First-principles data

With r2SCAN+rVV10, we obtain for ZrSc2Te4 in C2/m a real permittivity ε′ at 633 nm of 7.2 and an Im(ε) at 633 nm of 7.6.
With r2SCAN+rVV10 with HSE06 band edges, we obtain for F-43m AlSb(111)B on R-3m Sb2Te2Se(0001) a barrier height for holes going from the film to the substrate of 0.384 eV and a barrier height for electrons going from the substrate to the film of 1.73 eV.
With r²SCAN, we obtain for YSc4O in Cmcm an imaginary part of the interband dielectric function at 3 eV of 8.3 and an imaginary part of the interband dielectric function at 5 eV of 5.7.
Calculations on C3BiH9 in P-1 with r2SCAN+rVV10 yield an elastic constant C24 of 0.6 GPa, an elastic constant C25 of -1.1 GPa, an elastic constant C26 of -0.9 GPa, an elastic constant C34 of -0.6 GPa, an elastic constant C35 of -0.5 GPa and an elastic constant C36 of 0.9 GPa.
With r2SCAN+rVV10, we obtain for Sc2Ge2N4Se in Amm2 a density ρ of 4.61 g cm⁻³ and a cohesive energy of 5.30 eV/atom.
With r2SCAN with HSE06 band edges, we obtain for an oxygen-site vacancy (VO) in Ca2Ge7O16 in P-4b2 (on the 8i (0.0, 0.38, 0.25) site) (remark: further charges may be stable) a ZPL of the conduction-band-to-defect transition (initial charge state +1) of 2.61 eV, a lattice reorganization energy λ (e⁻ capture, initial q = +1) of 1.38 eV, a mean energy of the phonons coupled to electron capture by a center of charge +1 of 53 meV, a Huang–Rhys factor S (lower bound, electron capture, q = +1) of 26.3, a configuration-coordinate crossing-point barrier for electron capture by the +1 charge state of 0.27 eV and a peak emission energy Eem for electron capture at charge +1 (if radiative) of 1.23 eV.
With r²SCAN, we obtain for Pd10LaBa in Pmmm a real permittivity ε′ at 633 nm of -3.5 and an Im(ε) at 633 nm of 20.
With r2SCAN + SOC, we obtain for electron transport in Mg3BN3 in P4/mmm (remark: The undoped crystal's own electrons and holes change the coefficient by 10 μV/K or more up to 10¹⁸ per cm³ at 600 K and up to 10¹⁹ at 900 K, and the second set's often at heavier doping and lower temperature too. Those values hang on the gap, and on giving electrons and holes the same relaxation time. r2SCAN usually makes a gap too narrow. HSE06 gives these bands a gap of 1.26 eV) a maximum S²σ/τ at 300 K of 2.4 ×10¹⁰ W/(m K² s), a maximum S²σ/τ at 600 K of 6.7 ×10¹⁰ W/(m K² s) and a maximum S²σ/τ at 900 K of 12 ×10¹⁰ W/(m K² s).
With HSE, we obtain for Y3CuGeS7 in P63 a high-frequency dielectric constant of 6.62, a refr. index of 2.57, a birefringence of 0.028, a normal-incidence reflectance below the band gap of 0.194 and an electronic polarizability volume of 38.2 Å³ per formula unit.
Calculations on AlInTiHf in P4mm with r²SCAN yield an incompressibility of 109 GPa.
With r²SCAN, we obtain for SnCdAg2S3Se in Cm a hole effective mass (harmonic mean over directions) of 0.279 m_e.
Calculations on Mn3PtS8 in R-3m (at 300 K) with r2SCAN+rVV10 yield a frequency at which the normalised accumulated lattice thermal conductivity for 100 nm crystallites reaches 50% of 77 cm⁻¹ and a frequency at which the normalised accumulated lattice thermal conductivity for 100 nm crystallites reaches 90% of 164 cm⁻¹.
With r2SCAN+rVV10, we obtain for TeSe2O6 in P21 a G of 22 GPa and a Young's modulus of 54 GPa.
Calculations on SnPuTl2Te4 in P2/m with r2SCAN+rVV10 yield an absolute local spin moment on Pu including SOC of 4.60 Bohr magnetons.
With r²SCAN, we obtain for Sr3B2S6 in C2/c an elastic constant C44 of 19.6 GPa, an elastic constant C55 of 30.7 GPa, an elastic constant C66 of 22.1 GPa, an elastic constant C15 of 3.0 GPa, an elastic constant C25 of -6.2 GPa and an elastic constant C35 of -0.2 GPa.
With GGA-PBEsol, we obtain for Cu2Ba2STe2 in C2/m a transverse sound velocity vt of the polycrystalline aggregate of 1.899 km/s and a Debye characteristic temperature from elastic data of 211.8 K.
Calculations on Au9PtNi2 in C2/m with EAM (force field) yield a Hill shear modulus of 33.70 GPa, an E_VRH of 94.72 GPa, a highest zone-center phonon frequency of the computed cell of 193.7 cm⁻¹, a PtAu3–NiAu3 mixing energy (R-3m endmembers as reference) of -0.071 meV/atom, a VRH Poisson's ratio of 0.406 and an aggregate compressional wave velocity VP of 3.415 km/s.
With r2SCAN+rVV10, we obtain for Bi-2201 (CuBi2Sr2O6) in Cccm a calculated band gap including spin-orbit coupling of 0.00 eV.
Calculations on Al4InP3As2 in Imm2 with r²SCAN (remark: doubtful) yield a me* of 0.33 m_e.
Calculations on double perovskite WCdSr2O6 in P21/c with r²SCAN yield a density ρ of 6.90 g cm⁻³, an energy relative to competing phases of -6 meV/atom and a cohesive energy of 5.60 eV/atom.
With MACE-MPA-0 (machine-learned potential), we obtain for MoFe2Pt3 in P4/mmm (-1.6% biaxial strain in the (001) plane) an average volume per atom of 14.3 Å^3/atom.
With r2SCAN + SOC, we obtain for FeCo7Rh2 in P-1 a spin magnetization μ₀M of 1.78 T.
Calculations on Ac2HoK3Se6 in C2/m with r2SCAN+rVV10 yield a ΔEf of -2.07 eV/atom.
Calculations on ZrTi2SiGe5 in C2 with HSE yield an average volume per atom of 16.2 Å^3/atom.